Computed values

Compound & Symmetry & Functional & Result \\
\hline
Ca3Y5 & P4/mmm & r²SCAN & E_hull 44 meV atom⁻¹; E_coh 3.31 eV per atom; DOS at EF 0.54 per eV per atom; Sommerfeld parameter γ from the bare DOS at EF 10.08 mJ/(mol K²); calculated density 3.18 g cm⁻³ \\
La2Pt4Zn3In & P-4m2 & r²SCAN & E_hull 41 meV atom⁻¹; E_coh 4.62 eV per atom; DOS at EF 0.47 per eV per atom; Sommerfeld parameter γ from the bare DOS at EF 11.0 mJ/(mol K²); calculated density 11.38 g cm⁻³; heat of formation with spin-orbit effects included -0.856 eV per atom \\
Ca2AuZn & P21/m & r²SCAN & E_hull 21 meV atom⁻¹; E_coh 2.83 eV per atom; DOS at EF 0.67 per eV per atom; Sommerfeld parameter γ from the bare DOS at EF 6.28 mJ/(mol K²); calculated density 5.54 g cm⁻³; heat of formation with spin-orbit effects included -0.578 eV per atom \\
Co3Al4 & R-3m & r²SCAN & E_hull 99 meV atom⁻¹; E_coh 4.47 eV per atom; DOS at EF 0.66 per eV per atom; Sommerfeld parameter γ from the bare DOS at EF 10.99 mJ/(mol K²); calculated density 5.32 g cm⁻³ \\